[r²SCAN] rhombohedral NbScMg₂O₆ [R3]: mean Mg Bader volume = 4.7 Å³, mean Sc Bader volume = 8.5 Å³, mean Nb Bader volume = 9.0 Å³, mean O Bader volume = 13.8 Å³
[r²SCAN+rVV10] monoclinic CdRb₂SbH [P2₁/m]: mean Rb Bader volume = 32.0 Å³, mean Cd Bader volume = 28.7 Å³, mean Sb Bader volume = 56.5 Å³, mean H Bader volume = 16.8 Å³
[r²SCAN] Ti2Pt8Si [Immm]: mean Ti Bader volume = 8.8 Å³, mean Pt Bader volume = 17.9 Å³, mean Si Bader volume = 6.9 Å³
[r²SCAN] orthorhombic Pd₃Y₂P [Fmmm]: mean Y Bader volume = 15.1 Å³, mean Pd Bader volume = 22.4 Å³, mean P Bader volume = 20.5 Å³